Computed values

Zr₂MnGe₂ (space group P4/mbm) / r2SCAN (remark: the magnetic order is undecided) / total spin moment per formula unit 2.79 μB